Calculated properties

YCI in C2/m, #12
functional: r2SCAN+rVV10
barrier to sliding: 0.94 meV/Å²
barrier to sliding, at the harder gap if there are two: 0.94 meV/Å²